First-principles data

At the HSEsol level, monoclinic Ga16 Ni1 Se16 Sr7 Te16 in P2 shows a unit-cell volume of 1617 Å³ and a number of formula units Z of 1.
According to DFT-r2SCAN, Mn4NiSn4 in P63/mmc has a cell volume (Z = 2) of 342.7 Å³ and a volume per atom of 19.04 Å³.